DFT results

Q: What does r2SCAN+U give for monoclinic Pd2NiF6 (space group P21, #4)?
A: The unit cell volume is 233.8 Å³, the number of formula units Z is 2 and the volume per atom is 12.99 Å³.

Q: What does EAM (force field) give for tetragonal Cu8PtNi (space group P4/m, #83)?
A: The unit cell volume (Z = 1) is 116.1 Å³ and the volume per atom is 11.61 Å³.

Task: estimate the PET-MAD-S 1.6 (machine-learned potential) result for hexagonal InSc4C2S (space group P-6m2, #187).
Answer: unit cell volume (Z = 1) 135.7 Å³

Q: What does DFT (PBEsol) give for Li3AcSb2 (space group P-3m1)?
A: The unit cell volume is 142.3 Å³, the number of atoms in the cell is 6 and the volume per atom is 23.71 Å³.

Q: What does HSE06 hybrid DFT give for ScPd5P (space group P4/mmm)?
A: The unit cell volume (Z = 1) is 107.0 Å³ and the volume per atom is 15.28 Å³.

Task: estimate the r2SCAN+rVV10 result for monoclinic PaGa2BaBr8 (space group P2/m, #10).
Answer: unit cell volume (12 atoms) 445.0 Å³

Q: What does PET-OMat-S (machine-learned potential) give for orthorhombic ZrTi (space group Pmma, #51)?
A: The unit cell volume is 81.33 Å³ and the number of formula units Z is 2.

Task: estimate the Stillinger-Weber (force field) result for orthorhombic Zn4CdS3Te2 (space group Imm2, #44).
Answer: unit cell volume 483.3 Å³ and number of atoms in the cell 20

Q: What does r2SCAN+D3(BJ) give for monoclinic ZnMg2S3 (space group Cc, #9)?
A: The unit cell volume (24 atoms) is 511.0 Å³.

Q: What does HSEsol give for monoclinic NbZrO4F (space group Cc, #9)?
A: The unit cell volume is 348.6 Å³, the number of formula units Z is 4 and the volume per atom is 12.45 Å³.

Task: estimate the DFT (PBEsol) result for orthorhombic Al3CuPtIr (space group Pmmm, #47).
Answer: unit cell volume (6 atoms) 96.33 Å³

Q: What does r2SCAN meta-GGA give for tetragonal AuCu4Pd5 (space group P4/mmm, #123)?
A: The unit cell volume is 138.3 Å³, the number of atoms in the cell is 10 and the volume per atom is 13.83 Å³.

Task: estimate the DFT (PBE) result for rhombohedral InAlGaScO6 (space group R3, #146).
Answer: unit cell volume (hexagonal axes, Z = 3) 355.7 Å³ and volume per atom 11.86 Å³

Task: estimate the DFT (PBEsol) result for half-Heusler YNiBi (space group F-43m).
Answer: unit cell volume (Z = 4) 260.9 Å³ and volume per atom 21.74 Å³

Task: estimate the r2SCAN meta-GGA result for Al3NbO6 (space group R-3m).
Answer: unit cell volume (hexagonal axes, 30 atoms) 288.6 Å³

Task: estimate the vdW-DF-cx result for tetragonal PbYPTe (space group P4/mmm, #123).
Answer: unit cell volume (4 atoms) 112.7 Å³

Q: What does DFT (PBEsol) give for WPt4 (space group I4/m)?
A: The unit cell volume (Z = 2) is 150.0 Å³.

Task: estimate the PBE+D4 result for tetragonal In2SbAs (space group P-4m2, #115).
Answer: unit cell volume 126.7 Å³ and number of atoms in the cell 4

Q: What does AM05 give for hexagonal LiKTe2 (space group P63/mmc, #194)?
A: The unit cell volume (8 atoms) is 283.1 Å³ and the volume per atom is 35.39 Å³.

Task: estimate the r2SCAN+SOC result for cubic SnCuPdHf (space group F-43m, #216).
Answer: unit cell volume 271.2 Å³ and number of atoms in the cell 16

Task: estimate the r2SCAN meta-GGA result for monoclinic VTaC (space group P21/m, #11).
Answer: unit cell volume 74.58 Å³ and number of formula units Z 2

Q: What does r2SCAN meta-GGA give for ScSn2TaO6 (space group R3m)?
A: The unit cell volume (hexagonal axes, 30 atoms) is 414.6 Å³.

Task: estimate the r2SCAN+U result for triclinic VFe8Mn7La8Ca8O48 (space group P1, #1).
Answer: unit cell volume (80 atoms) 907.2 Å³ and volume per atom 11.34 Å³

Task: estimate the DFT (PBEsol) result for tetragonal Cu2ScY (space group P4/mmm, #123).
Answer: unit cell volume (4 atoms) 72.87 Å³